Simulation summary

| crystal | space group | theory | net moment [μB per atom] |
|---|---|---|---|
| Ru2WO6 | P321 | r2SCAN meta-GGA | 0.22 |
| NiCdRbCl6 | C2 | r2SCAN+U+rVV10 | 0.00 |